1. C3Ga3Ta2Y4 [C2/c, monoclinic]: r2SCAN meta-GGA formation energy from the elements -0.7 eV atom⁻¹
2. B2O4V [P21, monoclinic], double counting: following, bands: pbesol, kelvin: 600: PBEsol+DMFT at 600 K spectral weight on magnetic ions normalised to the total at the poorer edge of the DMFT energy gap, assigned 0 if there is no gap or a broad band sets it 90 %
3. La2FeN3 [Immm]: HSE06 hybrid DFT calculated smallest direct band-gap energy Eg,dir 1.13 eV
4. Co2FePt (110) surface [P4mm, tetragonal], 3.7-Å-thick slab: HSE06 hybrid DFT (remark: doubtful: the cells may be in different spin or electronic states, so their differences needn't come from the stated change) net magnetization 2.0 Bohr magnetons per atom
5. AuO3V [Cm, monoclinic]: HSE06 hybrid DFT calculated energy band gap 2.2 eV
6. cubic SrTiO3 [Pm-3m], Ni on Sr's site: r2SCAN with HSE06 band edges (remark: The perfect crystal gains by a distortion that a defect or a carrier set off in another calculation, so it is probably unstable at 0 K, and these numbers are for the undistorted form) number of unpaired spins in charge state +2 0.00, number of unpaired spins in charge state +1 1, number of unpaired spins in charge state -1 1
7. Ag2BaSe4Si [I222, orthorhombic], hole transport: HSE06 with spin–orbit coupling thermopower at 900 K for a doping level of 1e+18 cm⁻³ 508 uV/K, thermopower at 900 K for a doping level of 1e+19 cm⁻³ 312 uV/K, thermopower at 900 K for a doping level of 1e+20 cm⁻³ 137 uV/K
8. GaLaOSe2 [Pca21, orthorhombic]: r2SCAN meta-GGA highest thickness-shear piezoelectric coupling K² 0.4 %, maximum e31,f of a clamped film 0.17 C/m2, energy harvesting figure of merit in the optimum orientation 0.2 GPa
9. C9H13ClN2O6 [P21, monoclinic]: r2SCAN+rVV10 electron effective mass 7.90 m0
10. Al2F9V [P-3m1, trigonal]: r2SCAN+U in-plane (ab) electron effective mass 17 m0
11. AuCaSbSr [F-43m, cubic]: r2SCAN and r2SCAN+rVV10 highest linear electro-optical (Pockels) coefficient 1.28 pm/V, largest EO figure of merit n³r 144 pm/V, maximum n³r/ε with ε along the applied field 4.03 pm/V, refraction index 4.818
12. amorphous Ti65Bi20Pb15 oxide: r2SCAN+rVV10 (remark: a learned potential made the glass) average Born effective charge of Bi 4.57 e, average Born effective charge of O -2.69 e, average Born effective charge of Pb 3.36 e, average Born effective charge of Ti 5.05 e
13. B8 magnesium telluride, (11-20)-plane biaxial strain: +3%: GGA-PBEsol (remark: without LO-TO splitting) ω_max(Γ) 290 1/cm
14. Br6CsMnY [P312, trigonal]: r2SCAN+U+rVV10 effective valence band density of states (300 K) 4.2e+20 per cm³, valence-band separation Ev1 − Ev2 within the VBM spin channel 0.00 eV, energy separation between the spin-up and spin-down valence-band maxima 0.62 eV
15. Cl6KNaPu [P-31c, trigonal]: r2SCAN+U Vzz at the K nucleus -0.098 ×10²¹ V/m², EFG asymmetry (K) 0.86, magnitude of the K quadrupole coupling constant 0.142 MHz, highest-frequency K NQR line 0.080 MHz, Vzz at the Na nucleus 0.184 ×10²¹ V/m², EFG asymmetry (Na) 0.53
16. SrPt4O8 [R-3m], on the lattice of SrNi4O8: MACE-MPA-0 (machine-learned potential) (remark: without LO-TO splitting) ω_max(Γ) 574 1/cm
17. perovskite lanthanum yttriate: vdW-DF-cx calculated largest eigenvalue gap in the neighborhood of the Fermi level 4.439 eV, calculated gap between the highest occupied and lowest unoccupied levels 4.439 eV
18. CsCl-type CoSi [Pm-3m], -0.75% biaxial strain in the (001) plane: PBEsol+DMFT largest paramagnetic-state d-shell local moment at long times 0.249 μ_B, max. instantaneous d moment 1.312 μ_B, quasiparticle mass enhancement factor m*/mb 1.432
19. C8H12CuN6O6S2 [P21/c, monoclinic]: r2SCAN+rVV10 spin splitting between the valence band edges 0.38 eV, onset of opposite-spin states above the bottom of the conduction band 1.68 eV
20. O8P2SrTi (001) surface [C2/m, monoclinic], outermost layer a half layer of Sr, subsurface O: r2SCAN meta-GGA Sr surface-atom displacement along the outward normal, referenced to the slab center -0.34 Å
21. BaMnSe4Y [P-1, triclinic]: r2SCAN+rVV10 Vzz at the Ba nucleus 5.52 ×10²¹ V/m², EFG asymmetry (Ba) 0.22, magnitude of the Ba quadrupole coupling constant 31.5 MHz, highest-frequency Ba NQR line 15.9 MHz, Vzz at the Y nucleus 5.25 ×10²¹ V/m², EFG asymmetry (Y) 0.55
22. AuIrNiTa [I-4m2, tetragonal]: r2SCAN meta-GGA (remark: without LO-TO splitting) ω_max(Γ) 193 1/cm
23. Ba2CeYO6 [P21/c]: r2SCAN meta-GGA number of electrons in occupied 5p states per Ba atom 5.9, centre of gravity of the occupied Ba 5p states with respect to the Fermi energy -10.57 eV, number of electrons in occupied 5d states per Ce atom 1.6, centre of gravity of the occupied Ce 5d states with respect to the Fermi energy -2.19 eV, number of electrons in occupied 4f states per Ce atom 0.9, centre of gravity of the occupied Ce 4f states with respect to the Fermi energy -0.96 eV
24. ferroelectric orthorhombic hafnium(IV) oxide, zirconium–yttrium defect pair (Zr_{Hf}–Y_{Hf}): HSE06 hybrid DFT total magnetization for charge state q = +1 2 μ_B, total magnetization for charge state q = 0 1 μ_B, total magnetization for charge state q = -1 0 μ_B
25. Al3As2CuTe2 [P-4m2, tetragonal]: HSE06 hybrid DFT (remark: or more) largest principal electron effective mass (HSE06) 50 m0
26. InMg2Sn2 [P4/mbm, tetragonal]: r2SCAN meta-GGA CIELAB lightness 92, a* coordinate in CIELAB color space 0.00, CIELAB yellow-blue coordinate b* 1, CIELAB chroma C* 1
27. Ag4AsSb3Se8 [R-3m, rhombohedral]: HSE06 hybrid DFT (remark: doubtful: it includes the strain energy of another functional's geometry) formation energy referenced to the R-3m phases of SbAgSe2 and AsAgSe2 9.277 meV atom⁻¹
28. Te3Tl2Zr [C2/m, monoclinic]: r2SCAN+rVV10 shear modulus 19 GPa, modulus of elasticity 48 GPa
29. filled skutterudite BaOs4Sb12: r2SCAN meta-GGA Vzz at the Ba nucleus 0.00 ×10²¹ V/m², Vzz at the Sb nucleus -21.3 ×10²¹ V/m², EFG asymmetry (Sb) 0.48, magnitude of the Sb quadrupole coupling constant 279 MHz, highest-frequency Sb NQR line 80.3 MHz
30. B12H12IK3 [R-3m, rhombohedral], hole transport: r2SCAN with spin–orbit coupling maximum PF/τ at 300 K 10 ×10¹⁰ W/(m K² s), maximum PF/τ at 600 K 10 ×10¹⁰ W/(m K² s), maximum PF/τ at 900 K 9.1 ×10¹⁰ W/(m K² s)
31. In3Al2N5 [Pna21]: r2SCAN meta-GGA calculated smallest direct band-gap energy Eg,dir 1.26 eV [experiment: Al0.40In0.60N (alloy, P63mc): optical gap 2.3 eV (film, 298 K, apparent gap, high residual carrier concentration, optical transmittance)]
32. dimagnesium tricarbide [Pnnm, orthorhombic], evaluated at temperature T = 600 K: r2SCAN meta-GGA κL 13 W/mK, κ_lat without phonon-isotope scattering 13 W/mK, κL at 100 nm grain size 9.5 W/mK, phonon thermal diffusivity Dph 4.6 mm²/s, isochoric heat capacity per unit volume 2.83 MJ/(m³ K), Cv-weighted anharmonic phonon linewidth as % of frequency 2.1